First-principles data

ZrSiO4, Fe migration by the interstitial mechanism, zircon-type, charge 0, unpaired electrons: 2
functional: CCSD(T) embedded in RPA+
remark: The program warned of embedding_open_shell_cut and embedding_orbital_count_uncertain; this method missed its lab check
migration barrier (along [0 0 1]): 0.39 eV

ZnO (P63mc), Pt migration by the interstitial mechanism, wurtzite, charge 0
functional: hybrid DFT (HSE06)
migration barrier (within the (0 0 1) plane): 1.38 eV

zinc-blende aluminum arsenide, migration of the C interstitial, neutral, unpaired electrons: 2
functional: RPA+ on HSE06's orbitals
remark: The search reached its limit of time before it had tried every likely hop, so a lower path is likelier than usual; If the spin changes on the way, to 0 unpaired electrons, the barrier in r2SCAN could be as low as 0.93 eV; If the spin changes on the way, to 0 unpaired electrons, the barrier in HSE06 could be as low as 0.80 eV
migration barrier (in all three dimensions): 1.48 eV

3C-silicon carbide (F-43m), migration of the Sn interstitial, +2 charge state
functional: DFT (r2SCAN)
remark: The final single points moved r2SCAN's barrier by +0.29 eV, so it depends on the k-points, or on which electronic state a run finds; In r2SCAN another form that isn't compact lies up to 0.3 eV below the one that the barrier counts from; At the lowest form or the saddle a carrier is only weakly bound, and spreads over much of the supercell; At the highest saddle the closed shell isn't the lowest electronic state
migration barrier (in all three dimensions): 3.94 eV

diamond-cubic silicon, migration of the Zn interstitial, +2 charge state
functional: hybrid DFT (HSE06)
migration barrier (in all three dimensions): 0.42 eV

diamond-cubic carbon (Fd-3m), migration of the La interstitial, +3 charge state
functional: hybrid DFT (HSE06)
remark: In r2SCAN, with 2 unpaired electrons, a form that isn't compact lies up to 1.6 eV below the one that the barrier counts from
migration barrier (in all three dimensions): 2.80 eV

rhombohedral yttrium oxyfluoride, F vacancy hopping, +1 charge state
functional: RPA+ on HSE06's orbitals
remark: not checked against measurements
migration barrier (one hop, over the shortest distance, 2.58 Å): 0.13 eV

monoclinic hafnia (P21/c), diffusion of the N_O-v_O complex, -1 charge state
functional: DFT (r2SCAN)
migration barrier (along [0 1 0]): 3.24 eV
top of the highest hop in which the guest moves: 3.09 eV
upper bound on the migration barrier (within the (1 0 0) plane): 3.34 eV
upper bound on the migration barrier (in all three dimensions): 3.37 eV